DFT results

When V2Fe5SiB2 (P4/mbm) is calculated with r2SCAN, the d ln M/d ln V is 8.33 and the bulk modulus (K) is 290 GPa.
We ran r2SCAN on CaFeSi₂ (P2₁/m) and found that its d ln M/d ln V is 2.25 and its bulk modulus (K) is 86.1 GPa.
When CuMgMnRh (I4̄m2) is calculated with r2SCAN, the d ln M/d ln V is 0.43 and the bulk modulus (K) is 122 GPa.
When Ni₄P₃S₅ (R3) is calculated with r2SCAN, the d ln M/d ln V is 2.86 and the bulk modulus (K) is 107 GPa.
We ran r2SCAN on L10 NiPt and found that its d ln M/d ln V is 0.95 and its bulk modulus (K) is 232 GPa.
When FeRhO4 (P21/c) is calculated with r2SCAN+U, the d ln M/d ln V is 0.88 and the bulk modulus (K) is 188 GPa.
When As₂MnV (P3̄m1) is calculated with r2SCAN, the d ln M/d ln V is 1.07 and the bulk modulus (K) is 89.2 GPa.
We ran r2SCAN on Ti4ZnBi (Cmmm) and found that its d ln M/d ln V is 3.13 and its bulk modulus (K) is 103 GPa.